Calculated properties

Calculations on TiCoAuZn (P4/nmm) with r2SCAN yield a theoretical energy gap of 0.00 eV. Calculations on ordered WGe₀.₅Si₁.₅ (Cmmm) (-3% uniaxial strain along [100]) with SevenNet-0 (machine-learned potential) yield an energy difference ΔE with respect to the unstrained lattice of 5.210 meV atom⁻¹ and a uniaxial normal stress (compression negative) of -3.982 GPa. With r2SCAN+rVV10, for the best-conducting or the mean polarisation, we obtain for Li₂Ca₅Hf₁₀N₁₆ (R-3m) a ħω_p of the lowest plasmon (most conductive polarisation or polarisation average) of 1.71 eV. With PET-OMAD-S (machine-learned potential), we obtain for tetragonal PdO (P4₂/mmc) a bulk modulus B_0 of 167 GPa.